DFT results

We ran r2SCAN+U on Cl8K2PbPu in P2/m and found that its average volume of potassium atoms by Bader partitioning is 22.0 Å^3, its average volume of lead atoms by Bader partitioning is 25.7 Å^3, its average volume of plutonium atoms by Bader partitioning is 18.2 Å^3 and its average volume of chlorine atoms by Bader partitioning is 37.1 Å^3.

When C15 CaPt2 in Fd-3m is calculated with DFT (r2SCAN), the average volume of calcium atoms by Bader partitioning is 12.8 Å^3 and the average volume of platinum atoms by Bader partitioning is 21.6 Å^3.

We ran DFT (r2SCAN) on nickel ditelluride in Pa-3 and found that its average volume of nickel atoms by Bader partitioning is 13.1 Å^3 and its average volume of tellurium atoms by Bader partitioning is 27.3 Å^3.

We ran DFT (r2SCAN) on La2NiRh3Si4 in P-4m2 and found that its average volume of lanthanum atoms by Bader partitioning is 19.9 Å^3, its average volume of nickel atoms by Bader partitioning is 14.5 Å^3, its average volume of rhodium atoms by Bader partitioning is 20.4 Å^3 and its average volume of silicon atoms by Bader partitioning is 14.5 Å^3.

We ran DFT (r2SCAN) on Cu2Ni7Sc3 in R-3m and found that its average volume of scandium atoms by Bader partitioning is 10.8 Å^3, its average volume of nickel atoms by Bader partitioning is 14.1 Å^3 and its average volume of copper atoms by Bader partitioning is 13.2 Å^3.

We ran DFT (r2SCAN) on Ga5IrNi4 in P4/mmm and found that its average volume of nickel atoms by Bader partitioning is 12.1 Å^3, its average volume of iridium atoms by Bader partitioning is 17.8 Å^3 and its average volume of gallium atoms by Bader partitioning is 11.4 Å^3.

We ran DFT (r2SCAN) on half-Heusler RuSbV in F-43m and found that its average volume of vanadium atoms by Bader partitioning is 11.6 Å^3, its average volume of ruthenium atoms by Bader partitioning is 20.3 Å^3 and its average volume of antimony atoms by Bader partitioning is 22.3 Å^3.

We ran DFT (r2SCAN) on ScRh3Zn2 in P-3m1 and found that its average volume of scandium atoms by Bader partitioning is 9.2 Å^3, its average volume of rhodium atoms by Bader partitioning is 17.9 Å^3 and its average volume of zinc atoms by Bader partitioning is 11.3 Å^3.